| crystal | space group | case | expt. | functional | remark | result |
|---|---|---|---|---|---|---|
| Fr5H3Br2 | C2/m | - | - | HSE06 hybrid DFT | - | theoretical band gap E_g 3.44 eV |
| La2Ni2O5 | Pbam | - | - | r2SCAN meta-GGA | - | theoretical band gap E_g 0.00 eV |
| strontium lead niobium oxide SrPbNb4O12 | P2/m, no. 10 | - | - | r2SCAN meta-GGA | doubtful | harmonic mean of the directional hole effective masses 2.168 m₀ |
| YGaIrO6 | P-31c | at 300 K | - | r2SCAN meta-GGA | - | phonon frequency below which 50% of the heat is carried for a grain size of 100 nm 75 cm-1; phonon frequency below which 90% of the heat is carried for a grain size of 100 nm 171 cm-1 |
| a-Se0.82Ge0.13Sb0.05 | - | - | - | r²SCAN with HSE06's shift | a learned potential made the glass | refractive index at a wavelength of 1550 nm 2.690 |
| Co-Ni-Sn compound CoNi2Sn | P4/mmm, no. 123 | - | - | PBEsol+SOC | - | density of states N(E) averaged over approximately E_F ± 0.2 eV 1.021 states/eV per atom; maximum site-projected spin moment 0.770 Bohr magnetons; largest single-atom μ_orb (magnitude) 0.062 Bohr magnetons |
| gadolinium copper oxide GdCu2O4 | C2/c, no. 15 | T = 600 K | - | r2SCAN meta-GGA | - | lattice contribution to the thermal conductivity 6.7 W m-1 K-1; lattice thermal conductivity without isotope scattering 6.7 W m-1 K-1; lattice thermal conductivity κ_L for 100 nm grains 4.6 W m-1 K-1; lattice thermal diffusivity 1.9 mm²/s; isochoric heat capacity Cv 3.48 MJ/(m³ K); heat-capacity-weighted anharmonic phonon linewidth as a percentage of frequency 2.2 |
| Fe3PdP8 | P2/m | - | - | r2SCAN meta-GGA | metallic, and in good metals electrons carry most of the heat | Pugh's ratio B/G 1.29; longitudinal sound velocity 7.99 km s⁻¹; speed of sound (transverse waves) 4.94 km s⁻¹; average sound velocity 5.45 km s⁻¹; T_D 682 K; minimum lattice contribution to the thermal conductivity 1.8 W m-1 K-1 |
| chalcopyrite magnesium germanium arsenide | - | - | - | MS1 | - | E_f -0.33 eV atom⁻¹ |
| ordered Mg0.5Zn0.5Al2 | Cmc2_1, no. 36 | - | - | r2SCAN meta-GGA | - | intensity reflection coefficient at 450 nm 88 %; intensity reflection coefficient at 550 nm 86 %; intensity reflection coefficient at 633 nm 84 %; intensity reflection coefficient at 650 nm 84 % |
| Mg-Sn compound Mg8Sn | I4/mmm, no. 139 | - | - | r2SCAN meta-GGA | - | electronic density of states at the Fermi level N(E_F) 0.38 per eV per atom |
| K2OsO2(OH)4 | I4/mmm, no. 139 | - | - | r2SCAN meta-GGA | - | size of the H NMR quadrupolar coupling C_Q 0.315 MHz; frequency of the uppermost H NQR line 0.238 MHz |
| Ti4AlC2 | Cmcm | - | - | r2SCAN meta-GGA | - | ρλ product along the least favorable axis 32.1 ×10⁻¹⁶ Ω m² |
| Mn-Ni-Pt-Al compound MnNiPtAl | I-4m2, no. 119 | - | - | r2SCAN meta-GGA | - | N(E_F) including spin-orbit coupling 0.32 per eV per atom; SOC-corrected cohesive energy 4.84 eV atom⁻¹ |
| In6Ga3Sn | R32 | - | - | r2SCAN meta-GGA | - | ratio of absorption cross-section to particle volume for a small sphere suspended in water at wavelengths of 400 to 700 nm 5.0 μm²/μm³; ratio of absorption cross-section to particle volume for a small sphere suspended in water at wavelengths of 700 to 1350 nm 1.5 μm²/μm³ |
| MgZn2(AsO4)2 | P2_1/c, no. 14 | arsenic-on-magnesium antisite, growth conditions giving the lowest defect formation energy | - | r²SCAN with HSE06 band edges | further charges may be stable | ΔE_f(q = +1) with the Fermi energy at the VBM -1.08 eV |
| Im-3m Mo(110) on a C2/c LiTa3O8(110) substrate, coincidence cell 2 | - | - | - | r²SCAN+rVV10 with HSE06 band edges | this method failed a lab check: a barrier's change between two metals on one substrate | n-SBH 0.805 eV; p-SBH 4.10 eV |
| vanadium tungsten niobium carbide VW2NbC4 | Cmmm, no. 65 | - | - | HSE12s | - | cell volume per atom 10.0 Å³/atom |
| CaB5O8(OH)·H2O | P21/c | Cl on O's site, site 4e at 0.47 0.59 0.74 | - | r²SCAN+rVV10 with HSE06 band edges | - | (+/-) level relative to the valence band maximum 4.55 eV; (+/-) level's depth below the conduction band minimum 2.78 eV |
| hafnium tin oxide HfSn3O8 | Pm, no. 6 | cell parameters taken from HfTi3O8 | - | GGA-PBEsol | - | softest optical mode frequency at q = 0 (negative if unstable) 50.16 cm-1; mean electronic dielectric constant ε_∞ 3.418; n_avg (long-wavelength limit, mean over directions) 1.849 |
| K3SmGa3B12S12I | P6_322, no. 182 | geometry optimized with r2SCAN | optical gap 2.35 eV (diffuse reflectance) | r²SCAN0 | 4f levels left out | theoretical minimum direct band gap 4.34 eV |
| Zn7S5Te2 | R3m | - | - | GGA-PBEsol | - | softest optical mode frequency at q = 0 (negative if unstable) 27.87 cm-1; average lattice thermal conductivity at 300 K 8.409 W m-1 K-1; lattice thermal conductivity κ_⊥ (normal to c) at 300 K 9.758 W m-1 K-1; isotopically pure lattice thermal conductivity κ_pure at 300 K, averaged over x, y and z 8.730 W m-1 K-1 |
| strontium bismuth gallium oxide SrBiGaO5 | C2/c, no. 15 | - | - | GW (G₀W₀@r²SCAN) | - | theoretical minimum direct band gap 2.94 eV; VBM quasiparticle weight Z 0.72; CBM quasiparticle weight Z 0.78; theoretical energy gap including spin-orbit interaction 2.84 eV; theoretical direct gap E_g,dir with spin-orbit coupling included 2.97 eV |
| Co2Fe6VO8(PO4)3 | Pm, no. 6 | - | - | r²SCAN+U | - | magnetic moment 0.06 Bohr magnetons per atom |
| CsC3ON3 | P21/c | - | - | r²SCAN shifted to the HSE06 gap | - | n_b(589 nm) 1.51; principal refractive index at 589 nm (40° from a) 1.76; RI at 589 nm (35° from the c axis) 1.95 |
| Sr-Pd-Ga-Al compound SrPd2GaAl | P4/nmm, no. 129 | - | - | r2SCAN meta-GGA | - | bulk modulus B 86 GPa |
| h-boron nitride | P6_3/mmc, no. 194 | lithium-on-boron substitution | - | r²SCAN+rVV10 with HSE06 band edges | - | (0/-) level relative to the valence band maximum 2.62 eV; (0/-) level's depth below the conduction band minimum 2.90 eV; (-/2-) level relative to the valence band maximum 3.66 eV; (-/2-) level's depth below the conduction band minimum 1.86 eV |
| Mg2Zn2S3Te | R3m | - | - | SevenNet-l3i5 (machine-learned potential) | without LO-TO splitting | maximum zone-center phonon frequency (no LO-TO splitting) 353 cm-1 |
| neodymium manganese germanide NdMn6Ge6 | P6/mmm, no. 191 | - | - | r2SCAN meta-GGA | 4f levels left out | theoretical band gap E_g 0.00 eV |
| Sr2Ag5Zn4 | Fmmm | - | - | r2SCAN meta-GGA | - | interband ε_2 at 3 eV 4.6; interband ε_2 at 5 eV 3.6 |
| TiTe3 | P21/m | -1.5% uniaxial strain along [100] | - | r²SCAN+D3(BJ) | - | cell volume per atom 26.8 Å³/atom |
| NiAs-type niobium monosulfide | - | (10-11) face, a half-occupied layer of Nb termination above S | - | r2SCAN meta-GGA | - | surface energy σ 0.97 J/m² |